[r2SCAN] TlSc2B3 (P-3m1, trigonal): conventional cell volume (Z = 2) = 161.6 Å³
[r2SCAN] ZnPtTi4 (P4/mmm, tetragonal): conventional cell volume = 95.94 Å³, number of formula units Z = 1, volume per atom = 15.99 Å³
[optPBE-vdW] NbW2TiC4 (Pmm2, orthorhombic): conventional cell volume = 85.54 Å³, number of atoms in the cell = 8
[PBEsol] α-Cr2Zr: conventional cell volume = 349.9 Å³, number of atoms in the cell = 24
[rigid-ion Morse (force field)] TiAl2SrO6 (R32, rhombohedral): conventional cell volume (hexagonal axes) = 317.1 Å³, number of formula units Z = 3
[r2SCAN] MgZn5SSe5 (Cm): conventional cell volume (24 atoms) = 527.1 Å³, volume per atom = 21.96 Å³
[r2SCAN+rVV10] Mg2ZrSe4 (Cmmm): conventional cell volume (Z = 2) = 324.0 Å³
[r2SCAN+D3(BJ)] Hf4ZrS5Se5 (P3m1): conventional cell volume = 357.6 Å³, number of formula units Z = 1
[mBEEF] LaRuCoB2 (I-4m2): conventional cell volume (10 atoms) = 143.7 Å³
[SG4] CeCs2I6 (P-3m1, trigonal): conventional cell volume = 410.8 Å³, number of formula units Z = 1, volume per atom = 45.64 Å³
[vdW-DF3-opt2] NaK2N9 (C2/m, monoclinic): conventional cell volume (24 atoms) = 416.2 Å³
[PBEsol] Cu2Ni (Fm-3m, cubic): conventional cell volume = 156.9 Å³, number of atoms in the cell = 12
[HSE12+SOC] Mo3WN4 (Cmm2, orthorhombic): conventional cell volume = 157.9 Å³, number of formula units Z = 2, volume per atom = 9.866 Å³
[PET-OMAD-S+D3(BJ) (machine-learned potential)] GaBNP (R3m, rhombohedral): conventional cell volume (hexagonal axes, Z = 3) = 137.3 Å³
[r2SCAN] Al3Ni2Cr (P4/mmm, tetragonal) (remark: not the ground state): conventional cell volume = 74.92 Å³, number of formula units Z = 1
[PBEsol+D3] beta-cristobalite SiO2 (I-42d) (remark: doubtful: it relaxed to a cell whose proportions differ from the given one's by over 8%): conventional cell volume (12 atoms) = 156.4 Å³
[PBEsol] L10 GaMn: conventional cell volume (2 atoms) = 25.84 Å³
[PET-OMAD-S (machine-learned potential)] Zn2Mg2SSe3 (R3m, rhombohedral): conventional cell volume (hexagonal axes) = 558.9 Å³, number of formula units Z = 3
[PET-MAD-S 1.6 (machine-learned potential)] Ga3Al4PAs6 (Cm): conventional cell volume = 630.0 Å³, number of atoms in the cell = 28
[MACE-MPA-0 (machine-learned potential)] ZnCdS2 (Pmc21, orthorhombic): conventional cell volume = 184.4 Å³, number of formula units Z = 2
[r2SCAN+U] MoO3 (P213, cubic): conventional cell volume (16 atoms) = 205.1 Å³
[PBEsol] Ga5AsSb4 (Cm, monoclinic): conventional cell volume (20 atoms) = 546.2 Å³
[LDA] InLaSi2 (P-3m1, trigonal): conventional cell volume = 179.4 Å³, number of atoms in the cell = 8
[PBE] Ni3Ag2P (R-3m, rhombohedral): conventional cell volume (hexagonal axes, Z = 3) = 237.5 Å³, volume per atom = 13.19 Å³
[PBEsol] InSbO2 (R-3m, rhombohedral): conventional cell volume (hexagonal axes, 12 atoms) = 196.6 Å³, volume per atom = 16.38 Å³
[r2SCAN] BiCuLi2S4 (Pc, monoclinic): conventional cell volume = 348.4 Å³, number of atoms in the cell = 16
[r2SCAN] Ta3TiC4 (Cmmm, orthorhombic): conventional cell volume = 174.1 Å³, number of atoms in the cell = 16
[PET-OMat-S (machine-learned potential)] monoclinic Ga2S3: conventional cell volume = 458.5 Å³, number of atoms in the cell = 20, volume per atom = 22.93 Å³
[r2SCAN+D4] Ge3TeSe2 (P3m1, trigonal): conventional cell volume (6 atoms) = 148.4 Å³
[PBEsol] Ba2ZnSeO6 (Fm-3m): conventional cell volume (40 atoms) = 499.7 Å³
[r2SCAN] NiPt4Sb4 (P63/mmc): conventional cell volume (Z = 2) = 347.6 Å³
[MACE-MPA-0 (machine-learned potential)] Hf4Ta3 (I4/mmm, tetragonal): conventional cell volume = 287.1 Å³, number of atoms in the cell = 14